First-principles data

AsCd2Cl (R3m, No. 160)
functional: HSEsol
computed energy band gap: 0.00 eV

Br6LuNaRb2 (Fm-3m, No. 225)
functional: r2SCAN+rVV10
Lu–Br nearest-neighbor distance: 2.71 angstrom
Na–Br nearest-neighbor distance: 2.81 angstrom
Rb–Br nearest-neighbor distance: 3.90 angstrom

moganite (O2Si)
functional: r2SCAN
vibrational free energy at 50 K: 105 meV/atom
vibrational free energy at 100 K: 104 meV/atom
vibrational free energy at 200 K: 98 meV/atom
vibrational free energy at 298 K: 87 meV/atom
vibrational free energy at 600 K: 23 meV/atom
vibrational free energy at 1000 K: -111 meV/atom

F5SrY (C2/c, No. 15)
functional: r2SCAN
shear modulus μ: 32 GPa
elastic modulus: 85 GPa